| Compound | Symmetry | Functional | Remark | Result |
|---|---|---|---|---|
| tetragonal WPt₄ | I4/m | r²SCAN | - | unit cell volume (10 atoms) 152.2 Å³ |
| orthorhombic Ge₂Sc | Fmmm | LDA | - | unit cell volume 210.8 Å³; number of formula units Z 4 |
| orthorhombic Cs₂AgP | Cmcm | r²SCAN | - | unit cell volume 561.0 Å³; number of atoms in the cell 16 |
| HgSnSTe | C2/m | LDA | - | unit cell volume 395.0 Å³; number of atoms in the cell 16 |
| trigonal Sn₃Mg₃S₅Te | P3m1 | MACE-MPA-0 (machine-learned potential) | - | unit cell volume 359.9 Å³; number of atoms in the cell 12; volume per atom 29.99 Å³ |
| tetragonal Ti₃HfZn₄ | P4/mmm | MACE-MPA-0 (machine-learned potential) | - | unit cell volume 128.8 Å³; number of formula units Z 1 |
| rhombohedral HgGaTe₂ | R-3m | r²SCAN | - | unit cell volume (hexagonal axes, 12 atoms) 319.2 Å³; volume per atom 26.60 Å³ |
| tetragonal Nb₅In₂Sn | I4/mmm | SevenNet-l3i5 (machine-learned potential) | - | unit cell volume (Z = 2) 305.9 Å³ |
| MgCdZn3O5 | Imm2 | GGA-PBEsol | - | unit cell volume 252.7 Å³; number of formula units Z 2; volume per atom 12.63 Å³ |
| monoclinic La₄Sc₂O₉ | Cm | r²SCAN | - | unit cell volume (Z = 2) 484.1 Å³ |
| orthorhombic MgCdHg₂S₄ | Pmm2 | r²SCAN | - | unit cell volume 200.1 Å³; number of formula units Z 1 |
| orthorhombic Hf₂TaNbN₄ | Pmm2 | rVV10 | - | unit cell volume 91.79 Å³; number of atoms in the cell 8; volume per atom 11.47 Å³ |
| cubic monostrontium ruthenate | Pm-3m | vdW-DF-C09 | doubtful | unit cell volume (Z = 1) 60.49 Å³; volume per atom 12.10 Å³ |
| hexagonal ThBe₂ | P6/mmm | r²SCAN | - | unit cell volume 53.88 Å³; number of formula units Z 1 |
| orthorhombic Y₃Ga₇Al₂ | Cmmm | r²SCAN | - | unit cell volume 470.9 Å³; number of atoms in the cell 24 |
| orthorhombic SrLaPtAu | Amm2 | r²SCAN | - | unit cell volume 216.1 Å³; number of atoms in the cell 8 |
| hexagonal Zn₂Bi | P6₃/mmc | GGA-PBEsol | - | unit cell volume 125.6 Å³; number of atoms in the cell 6 |
| monoclinic ZrTa₂S₆ | C2/m | r2SCAN+rVV10 | - | unit cell volume 367.2 Å³; number of atoms in the cell 18 |
| tetragonal ThNiAs₂ | P4/nmm | r²SCAN | - | unit cell volume (8 atoms) 156.2 Å³ |
| rhombohedral RbCd₄P₂Bi | R-3m | r²SCAN | - | unit cell volume (hexagonal axes) 677.7 Å³; number of formula units Z 3 |
| TiAl3-type VPt₃ | - | r²SCAN | - | unit cell volume 117.8 Å³; number of atoms in the cell 8 |
| hexagonal Hf₆CrSn₂ | P-62m | r2SCAN+rVV10 | - | unit cell volume 186.4 Å³; number of formula units Z 1 |
| rhombohedral Cd₄Se₃Te | R3m | r2SCAN+SOC | - | unit cell volume (hexagonal axes, 24 atoms) 728.5 Å³ |
| monoclinic Rb₂Zn₃(SeO₃)₄ | P2₁/c | rVV10 | - | unit cell volume 1472 Å³; number of atoms in the cell 84 |